Computed values

At the Boltzmann equation in PET-OMat, on a structure that the potential relaxed and DFT didn't level, Mn3Ni2Mg3O8 (R-3m) (temperature: 300) shows a mean width of the phonons, as a share of their frequency, at 300 K by the Boltzmann equation in a learned potential of 2.28 %, a share of the lattice thermal conductivity that is tunnelling between modes at 300 K by the Boltzmann equation in a learned potential of 8.15 %, a share of the heat-carrying phonons' scattering that is by four-phonon collisions at 300 K by the Boltzmann equation in a learned potential of 8.0 % and a free path beyond which half of the heat is carried at 300 K by the Boltzmann equation in a learned potential of 35.6 nm.